Computed values

When C₁₂H₁₄O₁₆Zn₃ in P1̄, triclinic is calculated with r2SCAN+rVV10, the nearest-neighbour bond length d(H–O) is 0.97 Å, the nearest-neighbour bond length d(H–C) is 1.09 Å, the nearest-neighbour bond length d(C–O) is 1.25 Å and the nearest-neighbour bond length d(Zn–O) is 1.94 Å. When Sr₂MgTe₃ in Pnma, orthorhombic is calculated with r2SCAN+rVV10, the DOS effective mass m_d* of the conduction band is 0.44 m_0, the CB effective density of states at 300 K is 7.3e+18 cm⁻³, the gap to the next-higher conduction band is 0.10 eV, the effective hole mass is 0.95 m_0, the valence-band density-of-states effective mass is 0.96 m_0 and the effective density of states for holes at T = 300 K is 2.4e+19 cm⁻³. We ran r2SCAN+U on the O 1s photoelectron line of AlV₂O₄ in I4₁/amd, tetragonal and found that its Fermi-level-referenced binding energy (BE) is 530.62 eV. When MgIn2SnO6 in R3 (at 600 K) is calculated with r2SCAN, the lattice thermal conductivity along the a axis is 5.0 W/(m·K), the lattice thermal conductivity along the b axis is 5.0 W/(m·K) and the lattice thermal conductivity along the c axis is 5.0 W/(m·K).